First-principles data

Formula, Space group, Case, Theory, Calculated VBM–CBM gap [eV]
orthorhombic Rh3PtAl4, Pmmm, -, HSE06 hybrid DFT, 0.00
rhombohedral Zn2GaV3O8, R-3, -, HSE06 hybrid DFT, 3.09
HfAgNiAl, P63mc, on the lattice of HfPdNiAl, r2SCAN+SOC, 0.00
Hf2TiO6, Pbcn, -, HSE06 hybrid DFT, 5.12